First-principles data

| Crystal | Symmetry | Theory | Result |
|---|---|---|---|
| InF3 | Pm-3m | GGA-PBEsol | volume of the conventional unit cell 70.74 Å³; number of atoms in the cell 4 |
| ScSbSeTe₂ | Imm2 | PET-MAD-S 1.6 (machine-learned potential) | volume of the conventional unit cell 578.8 Å³; number of formula units Z 4 |
| RbTlBiBr₆ | P312 | r2SCAN+rVV10 | volume of the conventional unit cell 349.6 Å³; number of formula units Z 1 |
| Ni₈N | Pmma | r²SCAN | cell volume V 184.9 Å³; number of atoms in the cell 18 |
| cubic boron arsenide | F-43m | r²SCAN | volume of the conventional unit cell (8 atoms) 109.7 Å³ |
| Ta5WMo4 | P4/mmm | r²SCAN | cell volume 166.6 Å³; number of formula units Z 1 |
| LaAgPt₂Al₂ | Cccm | mBEEF | cell volume 441.7 Å³; number of formula units Z 4 |
| RbTl₂PaTe₄ | P2/m | r2SCAN+rVV10 | volume of the conventional unit cell (8 atoms) 303.4 Å³ |
| La₂Ni₂O₅ | P4₂/m | TM | volume of the conventional unit cell 234.9 Å³; number of atoms in the cell 18 |
| PbB₂Se₄ | I422 | AM05 | unit cell volume (14 atoms) 305.5 Å³; volume per atom 21.82 Å³ |
| HfNbC₂ | R-3m | r²SCAN | unit cell volume (hexagonal axes) 141.7 Å³; number of formula units Z 3; volume per atom 11.81 Å³ |
| RbTl2BSe3 | P21/m | r2SCAN+rVV10 | cell volume V 398.0 Å³; number of atoms in the cell 14 |